Computed values

Q: What does HSE06+SOC give for AgTaS3 (silver tantalum sulfide) (space group Cmcm)?
A: The undoped Seebeck coefficient (c, 300 K) is 281 μV/K, the undoped Seebeck coefficient (c, 600 K) is 183 μV/K and the undoped Seebeck coefficient (c, 900 K) is 152 μV/K.